Computed values

hexagonal InSb [P63/mmc, no. 194]
functional: LDA
conventional cell volume: 107.0 Å³
number of atoms in the cell: 4

monoclinic Ag2Mn3Cu [Pm, no. 6]
functional: HSE06
cell volume (6 atoms): 98.28 Å³

tetragonal BiTi2Ta2Sb [I4mm, no. 107]
functional: r2SCAN
conventional cell volume (Z = 2): 250.3 Å³

monoclinic HfO2 [C2/m, no. 12]
functional: SevenNet-l3i5 (machine-learned potential)
cell volume (24 atoms): 352.4 Å³
volume per atom: 14.68 Å³

tetragonal La2AsN [P4/mmm, no. 123]
functional: r2SCAN
volume of the conventional unit cell (4 atoms): 98.71 Å³

tetragonal ZnCd2Hg2Te5 [I-4m2, no. 119]
functional: r²SCAN+rVV10
cell volume: 665.6 Å³
number of formula units Z: 2

CsCl-type CuY
functional: revPBE
conventional cell volume: 43.28 Å³
number of formula units Z: 1

tetragonal Al3ZnCo2 [P4/mmm, no. 123]
functional: r2SCAN
unit cell volume: 75.04 Å³
number of formula units Z: 1

trigonal Al4N2AsSb [P3m1, no. 156]
functional: PBEsol
unit cell volume: 126.5 Å³
number of atoms in the cell: 8
volume per atom: 15.81 Å³

Cd3Hg2S4Se [I-4m2]
functional: HSE06
unit-cell volume (20 atoms): 526.9 Å³
volume per atom: 26.35 Å³

β-Ge3N4 [P63/m]
functional: PBE
cell volume (Z = 2): 178.2 Å³

monoclinic Co2Ge3O8 [C2/m, no. 12]
functional: rigid-ion Morse (force field)
volume of the conventional unit cell (Z = 2): 274.8 Å³

tetragonal Al8Ga7ScAg16S32 [I-4, no. 82]
functional: r²SCANh
cell volume V (Z = 2): 2756 Å³

rhombohedral Al3CuCa2 [R-3m, no. 166]
functional: PBEsol
cell volume V (hexagonal axes, Z = 3): 352.8 Å³

cubic ScCs3Cl6 [Fm-3m, no. 225]
functional: SCAN
unit cell volume (Z = 4): 1481 Å³
volume per atom: 37.02 Å³

rhombohedral AlFe8NbHf2 [R3m, no. 160]
functional: r2SCAN
cell volume V (hexagonal axes): 495.4 Å³
number of atoms in the cell: 36
volume per atom: 13.76 Å³

tetragonal Co15Fe4Mn [P4/mmm, no. 123]
functional: r2SCAN
cell volume V (20 atoms): 223.3 Å³

AuCu5Ga2 [I4/mmm]
functional: MACE-MPA-0 (machine-learned potential)
volume of the conventional unit cell: 217.1 Å³
number of atoms in the cell: 16

rhombohedral InLiLaNaCl6 [R3, no. 146]
functional: r²SCAN0+SOC
cell volume (hexagonal axes, Z = 3): 845.7 Å³

monoclinic PdBr2 [C2/m, no. 12]
functional: r2SCAN
unit cell volume: 176.0 Å³
number of atoms in the cell: 6

Sn3Pb4SeTe6 [C2/m]
functional: r2SCAN
cell volume V (28 atoms): 925.9 Å³

monoclinic NbFeSr2O6 [C2/m, no. 12]
functional: r2SCAN
unit-cell volume (Z = 2): 250.4 Å³

monoclinic AuAgTe [P21/c, no. 14]
functional: r²SCAN+rVV10
unit-cell volume (12 atoms): 278.6 Å³
volume per atom: 23.22 Å³

Y6Sb3TeSe2 [C2/m]
functional: r2SCAN
cell volume (24 atoms): 668.9 Å³